DFT results

1. TlAgFe<sub>2</sub>Cl<sub>8</sub> [R-3]: r²SCAN+U+rVV10 mean Bader charge (Tl) 0.82 e, mean Bader charge (Ag) 0.69 e, mean Bader charge (Fe) 1.59 e, mean Bader charge (Cl) -0.59 e
2. Sr<sub>3</sub>BiN [Pm-3m]: r²SCAN with spin–orbit coupling (remark: The undoped crystal's own electrons and holes change the coefficient by 10 μV/K or more up to 10¹⁸ per cm³ at 600 K and up to 10¹⁹ at 900 K, and the second set's often at heavier doping and lower temperature too. Those values hang on the gap, and on giving electrons and holes the same relaxation time. r2SCAN usually makes a gap too narrow. HSE06 gives these bands a gap of 0.58 eV) undoped Seebeck coefficient (300 K) 126 μV/K, undoped Seebeck coefficient (600 K) 41 μV/K, undoped Seebeck coefficient (900 K) 0 μV/K
3. BaGeAs2 [I-42d]: N12-SX calculated band gap 0.6 eV
4. Ga<sub>4</sub>BiAs<sub>3</sub> [Amm2]: r²SCAN+rVV10 colour CIELAB (L*) 70, colour CIELAB (a*) 1, colour CIELAB (b*) 1, colour CIELAB (C*) 1
5. Zr2CrFe3 [P63/mmc]: r²SCAN states at the Fermi level 0.81 per eV per atom
6. CoIr5Al6 [Cmmm]: r²SCAN plasma frequency 4.09 eV, rms Fermi velocity 6.92 ×10⁵ m/s, resistivity times mean free path 23.1 ×10⁻¹⁶ Ω m², lowest plasma frequency 3.84 eV, highest plasma frequency 4.37 eV, resistivity times mean free path along best axis 19.3 ×10⁻¹⁶ Ω m²
7. Sc<sub>2</sub>BiTe [R-3m]: r²SCAN width of the hyperbolic range of photon energy 0.00 eV, chroma C* 3, lightness L* 67, redness a* -1, yellowness b* -3, least plasma energy over polarisations 3.99 eV
8. PbVAsO<sub>6</sub>(11-20) surface [P312], film thickness 5.0 Å: DFT-LDA surface electron affinity 5.6 eV
9. TiCu<sub>3</sub> [Fm-3m]: EAM (force field) elastic constant C11 102.3 GPa, elastic constant C12 107.1 GPa, elastic constant C44 77.94 GPa
10. Sr3B2N4 [Pm-3m], (100) surface: r²SCAN+rVV10 (remark: may be polar) surface energy 1.2 J/m²
11. AuN2Te [P-1]: r²SCAN shifted to the HSE06 gap with spin–orbit coupling refractive index at long wavelengths 2.58, electronic permittivity 6.68, refractive index at 589 nm 2.84, birefringence at long wavelengths 0.892, birefringence at 589 nm 1.092, onset of direct absorption at 1 per μm 1.84 eV
12. Rb<sub>3</sub>ZrF<sub>7</sub> [Cm]: r²SCAN energy of formation -3.5 eV per atom
13. Tl<sub>2</sub>SrPuCl<sub>8</sub> [P2/m]: r²SCAN+rVV10 volume 29 Å³ per atom
14. Cu<sub>2</sub>HgGeTe<sub>2</sub>Se<sub>2</sub> [Fmm2]: r²SCAN+rVV10 quadrupole coupling size (Ge) 6.29 MHz, highest NQR line (Ge) 1.02 MHz, field gradient Vzz (Te) 40.0 ×10²¹ V/m², field gradient's asymmetry (Te) 0.86, field gradient Vzz (Se) 25.9 ×10²¹ V/m², field gradient's asymmetry (Se) 0.23
15. CsFe<sub>2</sub>Se<sub>3</sub>(110) surface [Cmcm], outermost layer Se, subsurface Cs: r²SCAN+rVV10 tensile surface stress averaged over directions 0.1 N/m
16. Sr<sub>3</sub>In<sub>2</sub>Sn<sub>2</sub> [C2/m]: r²SCAN colour CIELAB (L*) 74, colour CIELAB (a*) -3, colour CIELAB (b*) 2, colour CIELAB (C*) 3